First-principles data

Ag5In2Sn (space group No. 139); DFT (r2SCAN); electron occupation of the 5s subshell per tin atom: 1.7; band center ε_5s − E_F of occupied Sn states: -7.24 eV; electron occupation of the 5p subshell per tin atom: 3.0; band center ε_5p − E_F of occupied Sn states: -3.40 eV
Y2Fe2O7 (space group No. 227); r2SCAN+U; electron occupation of the 4d subshell per yttrium atom: 1.1; band center ε_4d − E_F of occupied Y states: -3.45 eV; electron occupation of the 3d subshell per iron atom: 5.6; band center ε_3d − E_F of occupied Fe states: -6.17 eV; electron occupation of the 2p subshell per oxygen atom: 5.0; band center ε_2p − E_F of occupied O states: -2.96 eV
Sr2PtO4 (space group No. 64); DFT (r2SCAN); electron occupation of the 5d subshell per platinum atom: 7.6; occupied Pt 5d band center relative to the valence band maximum: -4.03 eV; electron occupation of the 2p subshell per oxygen atom: 5.1; occupied O 2p band center relative to the valence band maximum: -2.95 eV
C15H12CuIN2O (space group No. 2); r2SCAN+rVV10; electron occupation of the 2p subshell per carbon atom: 2.7; occupied C 2p band center relative to the valence band maximum: -6.01 eV; electron occupation of the 2p subshell per oxygen atom: 4.6; occupied O 2p band center relative to the valence band maximum: -5.09 eV; electron occupation of the 5p subshell per iodine atom: 5.5; occupied I 5p band center relative to the valence band maximum: -2.45 eV
Sr2(OH)2IBr (space group No. 8); DFT (r2SCAN); electron occupation of the 4p subshell per bromine atom: 5.8; occupied Br 4p band center relative to the valence band maximum: -1.18 eV
C6H6OS4 (space group No. 9); r2SCAN+rVV10; electron occupation of the 3p subshell per sulfur atom: 3.9; occupied S 3p band center relative to the valence band maximum: -3.39 eV
Ag2BeGeO4 (space group No. 82); DFT (r2SCAN); electron occupation of the 2p subshell per oxygen atom: 5.0; occupied O 2p band center relative to the valence band maximum: -3.44 eV
SrPtGe (space group No. 198); DFT (r2SCAN); electron occupation of the 5d subshell per platinum atom: 9.1; band center ε_5d − E_F of occupied Pt states: -3.59 eV; electron occupation of the 4s subshell per germanium atom: 1.6; band center ε_4s − E_F of occupied Ge states: -8.85 eV; electron occupation of the 4p subshell per germanium atom: 3.3; band center ε_4p − E_F of occupied Ge states: -3.02 eV
La2Rh2Ir3B4 (space group No. 69); DFT (r2SCAN); electron occupation of the 5d subshell per lanthanum atom: 2.0; band center ε_5d − E_F of occupied La states: -3.51 eV; electron occupation of the 4f subshell per lanthanum atom: 0.2; band center ε_4f − E_F of occupied La states: -2.60 eV; electron occupation of the 4d subshell per rhodium atom: 8.1; band center ε_4d − E_F of occupied Rh states: -3.45 eV
Y2HfCo9 (space group No. 166); DFT (r2SCAN); electron occupation of the 4d subshell per yttrium atom: 2.4; band center ε_4d − E_F of occupied Y states: -2.49 eV; electron occupation of the 5d subshell per hafnium atom: 3.0; band center ε_5d − E_F of occupied Hf states: -2.70 eV; electron occupation of the 3d subshell per cobalt atom: 7.8; band center ε_3d − E_F of occupied Co states: -2.56 eV
ordered ZnSe0.75S0.25 (space group No. 160); DFT (r2SCAN); electron occupation of the 3d subshell per zinc atom: 10; occupied Zn 3d band center relative to the valence band maximum: -6.44 eV; electron occupation of the 4p subshell per selenium atom: 5.2; occupied Se 4p band center relative to the valence band maximum: -2.50 eV; electron occupation of the 3p subshell per sulfur atom: 5.2; occupied S 3p band center relative to the valence band maximum: -2.96 eV
Ta6WFe (space group No. 139); DFT (r2SCAN); electron occupation of the 5d subshell per tantalum atom: 4.0; band center ε_5d − E_F of occupied Ta states: -2.01 eV; electron occupation of the 5d subshell per tungsten atom: 5.1; band center ε_5d − E_F of occupied W states: -2.10 eV; electron occupation of the 3d subshell per iron atom: 6.8; band center ε_3d − E_F of occupied Fe states: -1.89 eV
orthorhombic yttrium fluoride; DFT (r2SCAN); electron occupation of the 4d subshell per yttrium atom: 0.9; occupied Y 4d band center relative to the valence band maximum: -2.39 eV; electron occupation of the 2p subshell per fluorine atom: 5.6; occupied F 2p band center relative to the valence band maximum: -1.51 eV
Tl6OsF12 (space group No. 2); DFT (r2SCAN); electron occupation of the 2p subshell per fluorine atom: 5.6; occupied F 2p band center relative to the valence band maximum: -4.82 eV
AgAlSnS4 (space group I-4); DFT (r2SCAN); electron occupation of the 3p subshell per sulfur atom: 4.7; occupied S 3p band center relative to the valence band maximum: -2.40 eV
NaBaZr2F11 (space group No. 88); DFT (r2SCAN); electron occupation of the 5p subshell per barium atom: 5.9; occupied Ba 5p band center relative to the valence band maximum: -8.16 eV; electron occupation of the 4d subshell per zirconium atom: 1.4; occupied Zr 4d band center relative to the valence band maximum: -2.85 eV; electron occupation of the 2p subshell per fluorine atom: 5.6; occupied F 2p band center relative to the valence band maximum: -1.51 eV
PbAl2GeO6 (space group No. 15); DFT (r2SCAN); electron occupation of the 6s subshell per lead atom: 1.9; occupied Pb 6s band center relative to the valence band maximum: -5.13 eV; electron occupation of the 6p subshell per lead atom: 0.8; occupied Pb 6p band center relative to the valence band maximum: -2.63 eV; electron occupation of the 3p subshell per aluminum atom: 0.7; occupied Al 3p band center relative to the valence band maximum: -3.49 eV
C3H9N3O3 (space group No. 2); r2SCAN+rVV10; electron occupation of the 2p subshell per nitrogen atom: 3.3; occupied N 2p band center relative to the valence band maximum: -5.73 eV
Ca3Pd5Zn6 (space group No. 59); DFT (r2SCAN); electron occupation of the 4d subshell per palladium atom: 9.6; band center ε_4d − E_F of occupied Pd states: -3.12 eV; electron occupation of the 3d subshell per zinc atom: 10; band center ε_3d − E_F of occupied Zn states: -7.37 eV
Ba3NiSn4 (space group No. 59); DFT (r2SCAN); electron occupation of the 5p subshell per tin atom: 3.2; band center ε_5p − E_F of occupied Sn states: -2.35 eV
C14H14N4O2 (space group No. 14); r2SCAN+rVV10; electron occupation of the 2p subshell per carbon atom: 2.7; occupied C 2p band center relative to the valence band maximum: -4.96 eV; electron occupation of the 1s subshell per hydrogen atom: 0.7; occupied H 1s band center relative to the valence band maximum: -5.73 eV; electron occupation of the 2p subshell per oxygen atom: 4.7; occupied O 2p band center relative to the valence band maximum: -2.50 eV
BaLuAgSe3 (space group Cmcm); r2SCAN+rVV10; electron occupation of the 4d subshell per silver atom: 9.8; occupied Ag 4d band center relative to the valence band maximum: -4.09 eV; electron occupation of the 5p subshell per barium atom: 6.0; occupied Ba 5p band center relative to the valence band maximum: -12.98 eV; electron occupation of the 5d subshell per lutetium atom: 1.9; electron occupation of the 4f subshell per lutetium atom: 14
P2Te3O11 (space group No. 14); DFT (r2SCAN); electron occupation of the 2p subshell per oxygen atom: 5.0; occupied O 2p band center relative to the valence band maximum: -3.10 eV
rhombohedral bismuth (space group No. 166); r2SCAN+rVV10; electron occupation of the 6s subshell per bismuth atom: 1.9; band center ε_6s − E_F of occupied Bi states: -10.83 eV; electron occupation of the 6p subshell per bismuth atom: 3.1; band center ε_6p − E_F of occupied Bi states: -2.58 eV